Calculated properties

Task: estimate the r²SCAN result for RuYLa (space group No. 189).
Answer: intraband plasma frequency 2.43 eV, √⟨v_F²⟩ 2.75 ×10⁵ m/s, ρ0λ product 26.6 ×10⁻¹⁶ Ω m², lowest Drude plasma frequency 2.42 eV, highest plasma frequency ωp in any direction 2.45 eV and resistivity–mean free path product along the best axis 25.1 ×10⁻¹⁶ Ω m²